We ran r2SCAN+rVV10 on LiPb2GaBr6 (space group R3) and found that its Pb 6s orbital occupancy per atom is 2.0, its occupied Pb 6s band centre relative to the VBM is -7.13 eV, its Pb 6p orbital occupancy per atom is 1.3, its Ga 4s orbital occupancy per atom is 2.0, its occupied Ga 4s band centre relative to the VBM is -2.92 eV and its Ga 4p orbital occupancy per atom is 0.9.

When F-43m ZnTe(110) on F-43m CuI(110) is calculated with HSE06 (remark: not checked against measurements), the valence band offset of the film with respect to the substrate is 0.03 eV and the conduction band offset of the film with respect to the substrate is -0.48 eV.

We ran r2SCAN on LiCu3Tc6Te3S8 (space group R-3c) and found that its mean atomic volume is 22.4 Å³/atom.

When MgZrMoO6 (space group P42nm) is calculated with r2SCAN (remark: has imaginary modes; without LO-TO splitting), the top zone-centre optical mode is 849 1/cm.